RhHf$_{2}$N$_{2}$ [#139]; PBEsol+SOC; a-axis plasma energy: 6.3 eV; ω$_{p}$ (E ∥ c): 2.4 eV
Ti2CdC [P63/mmc]; r2SCAN; a-axis plasma energy: 4.9 eV; ω$_{p}$ (E ∥ c): 1.9 eV
Ca$_{3}$LaMg$_{8}$ [#160]; r2SCAN; ω$_{p}$: 3.2 eV; square root of the mean-square Fermi velocity: 0.42 ×10⁶ m/s; N(E$_{F}$) for both spins: 0.62 per eV per atom; EPC constant λ: 0.27; transport EPC parameter: 0.27; λ$_{tr}$-weighted median phonon energy: 17 meV
Au$_{4}$Al [#198]; r2SCAN; ω$_{p}$: 3.7 eV; square root of the mean-square Fermi velocity: 0.52 ×10⁶ m/s; logarithmic average phonon frequency ω$_{log}$: 7.2 meV; Allen–Dynes root-mean-square phonon frequency ω$_{2}$: 12 meV; λ⟨(ħω)²⟩: 93 meV²; phonon energy at which the cumulative electron-phonon coupling λ(ω) reaches half its total: 6.3 meV
CsCl-type ScIr; r2SCAN; ω$_{p}$: 3.5 eV; square root of the mean-square Fermi velocity: 0.69 ×10⁶ m/s; N(E$_{F}$) for both spins: 0.17 per eV per atom; EPC constant λ: 0.04; transport EPC parameter: 0.04; λ$_{tr}$-weighted median phonon energy: 15 meV
rocksalt CdTe [#225]; PBEsol+SOC; ω$_{p}$: 4.2 eV; square root of the mean-square Fermi velocity: 0.54 ×10⁶ m/s; logarithmic average phonon frequency ω$_{log}$: 6.4 meV; Allen–Dynes root-mean-square phonon frequency ω$_{2}$: 7.7 meV; λ⟨(ħω)²⟩: 60 meV²; phonon energy at which the cumulative electron-phonon coupling λ(ω) reaches half its total: 5.8 meV
Y2NiCu [Amm2]; r2SCAN; a-axis plasma energy: 4.5 eV; b-axis plasma energy: 4.2 eV; ω$_{p}$ (E ∥ c): 3.1 eV
PrAuIn [#189]; r2SCAN; ω$_{p}$: 3.1 eV; square root of the mean-square Fermi velocity: 0.43 ×10⁶ m/s; N(E$_{F}$) for both spins: 0.49 per eV per atom; EPC constant λ: 0.36; transport EPC parameter: 0.42; λ$_{tr}$-weighted median phonon energy: 8.8 meV